Computed values

## K₂TlCuBr₄ (space group No. 63)
r2SCAN+rVV10 results
energy above the convex hull: 52 meV atom⁻¹
cohesive energy of the solid: 3.05 eV/atom
ρ: 4.36 g/cm3
formation energy E_f calculated with spin–orbit coupling (SOC): -1.243 eV/atom

## Na₃Y₂InO₆ (space group No. 12)
r²SCAN results
energy above the convex hull: 30 meV atom⁻¹
cohesive energy of the solid: 5.21 eV/atom
ρ: 4.75 g/cm3

## RbCd(SCN)₃ (space group No. 14)
r²SCAN results
energy above the convex hull: 202 meV atom⁻¹
cohesive energy of the solid: 4.53 eV/atom
ρ: 2.54 g/cm3

## LiCrSnS₄ (space group No. 74)
r²SCAN results
energy above the convex hull: 0.0 meV atom⁻¹
cohesive energy of the solid: 3.86 eV/atom
ρ: 3.67 g/cm3
formation energy E_f calculated with spin–orbit coupling (SOC): -0.979 eV/atom

## C₂₀H₂₄Br₂N₈O₆S₂ (space group No. 2)
r2SCAN+rVV10 results
energy above the convex hull: 221 meV atom⁻¹
cohesive energy of the solid: 4.70 eV/atom
ρ: 1.79 g/cm3

## MgWO4 (space group C2/c)
r2SCAN+rVV10 results
energy above the convex hull: 81 meV atom⁻¹
cohesive energy of the solid: 6.22 eV/atom
ρ: 6.46 g/cm3
formation energy E_f calculated with spin–orbit coupling (SOC): -2.606 eV/atom
experiment: MgWO4 (P2/c): density 6.89 g/cm³; MgWO4 (monoclinic, P2/c): formation enthalpy -1515.9 kJ/mol, or -2.6185 eV/atom (298.15 K)

## LaRhTeO₆ (space group No. 163)
r²SCAN results
energy above the convex hull: 0.0 meV atom⁻¹
cohesive energy of the solid: 5.10 eV/atom
ρ: 6.26 g/cm3
formation energy E_f calculated with spin–orbit coupling (SOC): -1.906 eV/atom

## Cs2GaP3O10 (space group P21/c)
r²SCAN results
energy above the convex hull: 0.0 meV atom⁻¹
cohesive energy of the solid: 5.10 eV/atom
ρ: 3.67 g/cm3

## tantalum(V) oxide (space group No. 12)
r²SCAN results
energy above the convex hull: 14 meV atom⁻¹
cohesive energy of the solid: 7.38 eV/atom
ρ: 7.59 g/cm3
formation energy E_f calculated with spin–orbit coupling (SOC): -3.072 eV/atom
experiment: Ta2O5 (phase not stated): formation enthalpy -2040 kJ/mol, or -3.02 eV/atom (298 K); Ta2O5 (rhombic): cohesive energy 7.1745 eV per atom (0 K), density 8.2 g/cm³

## Rb₂KCoF₆ (space group No. 12)
r2SCAN+U results
energy above the convex hull: 0.0 meV atom⁻¹
ρ: 3.71 g/cm3

## C₂₆H₂₈CdN₄O₈ (space group No. 2)
r2SCAN+rVV10 results
energy above the convex hull: 161 meV atom⁻¹
cohesive energy of the solid: 4.93 eV/atom
ρ: 1.69 g/cm3

## CaAg(SeO₃)₂ (space group No. 15)
r²SCAN results
energy above the convex hull: 66 meV atom⁻¹
cohesive energy of the solid: 3.98 eV/atom
ρ: 4.44 g/cm3

## FeCl₂F₂ (space group No. 65)
r2SCAN+U+rVV10 results
energy above the convex hull: 196 meV atom⁻¹
ρ: 3.02 g/cm3

## Cs₄Pu₃O₁₀ (space group No. 38)
r²SCAN results
energy above the convex hull: 72 meV atom⁻¹
cohesive energy of the solid: 4.98 eV/atom
ρ: 7.52 g/cm3
formation energy E_f calculated with spin–orbit coupling (SOC): -2.641 eV/atom